Compound & Symmetry & System & Method & Remark & Result \\
\hline
indium gallium zinc oxide (ZnInGaO4) & Cmcm & neutral zinc vacancy (VZn), Zn-rich conditions & r²SCAN & - & unrelaxed formation energy 6.59 eV \\
CaFeO3 & Pnma & neutral Ca vacancy, Ca-rich & r2SCAN+U & - & unrelaxed formation energy 10.13 eV; change of net moment -2 μB \\
CN3Zr4 & Pm-3m & neutral nitrogen vacancy (VN), N-rich conditions & r²SCAN & - & unrelaxed formation energy 4.01 eV; change of net moment 0.0 μB \\
chalcopyrite silver aluminum telluride & - & neutral tellurium vacancy (VTe), Te-rich conditions & r2SCAN+rVV10 & - & unrelaxed formation energy 4.06 eV; change of net moment 0.0 μB \\
Cu10Sb3 & P63/m & neutral copper vacancy (VCu), 6h position, fractional coordinates 0.17, 0.05, 0.25, under copper-rich conditions & r²SCAN & - & unrelaxed formation energy -0.11 eV; change of net moment 0.0 μB \\
beta-strontium orthosilicate & P21/c & neutral oxygen vacancy (VO), Wyckoff position 4e at (0.29, 0.0, 0.57), O-rich limit & r²SCAN & - & unrelaxed formation energy 6.30 eV; change of net moment 0.0 μB \\
Heusler Co2HfSn & - & neutral hafnium vacancy (VHf), Hf-rich conditions & r²SCAN & ends as Co on Hf's site beside a vacancy of Co & unrelaxed formation energy 4.51 eV; change of net moment 2 μB \\
AsOYZn & P4/nmm & neutral arsenic vacancy (VAs), As-rich conditions & r²SCAN & - & unrelaxed formation energy 2.93 eV; change of net moment 1 μB \\
NNb3Zn3 & Fd-3m & neutral nitrogen vacancy (VN), N-rich conditions & r²SCAN & - & unrelaxed formation energy 3.76 eV; change of net moment 0.0 μB \\
chalcopyrite GaInP2 & I-42d & neutral indium vacancy (VIn), In-rich conditions & r²SCAN & - & unrelaxed formation energy 4.71 eV \\
BNbRu & Pmma & neutral ruthenium vacancy (VRu), 2f site (0.25, 0.5, 0.8), under Ru-rich conditions & r²SCAN & - & unrelaxed formation energy 2.12 eV; change of net moment 0.0 μB \\
CNiPtSc2 & P4/mmm & neutral carbon vacancy (VC), C-rich conditions & r²SCAN & - & unrelaxed formation energy 0.81 eV; change of net moment 0.0 μB \\